Computed values

r2SCAN gives La2GaSn8 [No. 123] an interband ε2 (0.5 eV) of 134, an interband ε2 (0.75 eV) of 90, an interband ε2 (1 eV) of 59, an interband ε2 (1.25 eV) of 41, an interband ε2 (1.5 eV) of 34 and an interband ε2 (2 eV) of 27.

r²SCAN+rVV10 gives Ag5Au2Te4 [C2/m] an interband ε2 (0.5 eV) of 20, an interband ε2 (0.75 eV) of 7.9, an interband ε2 (1 eV) of 5.2, an interband ε2 (1.25 eV) of 3.7, an interband ε2 (1.5 eV) of 4.5 and an interband ε2 (2 eV) of 6.5.

r2SCAN predicts that ScNi2Ga [No. 194] has an interband ε2 (0.5 eV) of 78, an interband ε2 (0.75 eV) of 28, an interband ε2 (1 eV) of 19, an interband ε2 (1.25 eV) of 21, an interband ε2 (1.5 eV) of 21 and an interband ε2 (2 eV) of 13.

r²SCAN+rVV10 gives SrPd4Bi12 [Im-3] an interband ε2 (3 eV) of 13 and an interband ε2 (5 eV) of 4.9.